Calculated properties

BiLa3O6 in R-3, No. 148; DFT (r2SCAN); unit-cell volume (hexagonal axes, 60 atoms): 1087 Å³
BiSO in I4/mmm; DFT-PBEsol; unit-cell volume (12 atoms): 222.3 Å³
TiYSbO6 in Pna2_1, No. 33; DFT (r2SCAN); unit-cell volume: 422.6 Å³; number of formula units Z: 4
AlMn4 in I4/m, No. 87; DFT (r2SCAN); unit-cell volume: 110.2 Å³; number of formula units Z: 2
GaRh6Hf in P4/mmm, No. 123; PET-OMat-S (machine-learned potential); unit-cell volume (8 atoms): 118.2 Å³; volume per atom: 14.78 Å³
TlPbRbBr6 in P312, No. 149; DFT-PBEsol; unit-cell volume: 355.3 Å³; number of formula units Z: 1
CuSiAsS in R3m, No. 160; hybrid DFT (HSE06); unit-cell volume (hexagonal axes): 231.3 Å³; number of formula units Z: 3; volume per atom: 19.28 Å³
TaSn2Se4Te2 in C2/m, No. 12; HSE06+D3(BJ); unit-cell volume (Z = 2): 459.2 Å³
Zr4HfN5 in I4/mmm, No. 139; PET-OMat-S (machine-learned potential); unit-cell volume: 240.7 Å³; number of atoms in the cell: 20; volume per atom: 12.04 Å³
Ti3Si in Pmmn, No. 59; DFT (r2SCAN); unit-cell volume: 123.7 Å³; number of atoms in the cell: 8
SnMoTi2 in P4/mmm, No. 123; DFT (r2SCAN); unit-cell volume: 68.24 Å³; number of formula units Z: 1
Heusler TiRu2Sn in Fm-3m; DFT (r2SCAN); unit-cell volume: 245.3 Å³; number of formula units Z: 4; volume per atom: 15.33 Å³
IrKS2 in P-3m1, No. 164; DFT (LDA); unit-cell volume (4 atoms): 77.34 Å³
Al3PtRhRu in Amm2, No. 38; HSE12; unit-cell volume (12 atoms): 159.8 Å³; volume per atom: 13.31 Å³
FeNiLuO4 in R3m, No. 160; PET-OMat-S (machine-learned potential); unit-cell volume (hexagonal axes): 258.4 Å³; number of atoms in the cell: 21; volume per atom: 12.30 Å³
Pd2ScY in P4/mmm, No. 123; DFT-PBEsol; unit-cell volume (Z = 1): 76.08 Å³